Formula, Space group, Theory, Result
Ag₂Br₃, R-3c, r²SCAN+rVV10, volume of the unit cell (hexagonal axes) 772.5 Å³; number of formula units Z 6; volume per atom 25.75 Å³
Rb₂InBiBr₅Cl, P1, PET-MAD-S 1.6 (machine-learned potential), volume of the unit cell 388.3 Å³; number of formula units Z 1; volume per atom 38.83 Å³
Cu₂In₂SSe₃, C2, PBE, volume of the unit cell (16 atoms) 391.7 Å³
SbBP₂, P3m1, vdW-DF-C09, volume of the unit cell 71.62 Å³; number of formula units Z 1; volume per atom 17.91 Å³
LaPtNiZn, R3m, PET-OMat-S (machine-learned potential), volume of the unit cell (hexagonal axes) 238.0 Å³; number of atoms in the cell 12; volume per atom 19.83 Å³
Sr₂Ge₂Bi, Cmmm, r²SCAN, volume of the unit cell (10 atoms) 289.9 Å³
LaPd₃B, Pm-3m, r²SCAN+rVV10, volume of the unit cell 83.65 Å³; number of formula units Z 1
RbTe, Pbam, r²SCAN, volume of the unit cell 322.2 Å³; number of atoms in the cell 8; volume per atom 40.28 Å³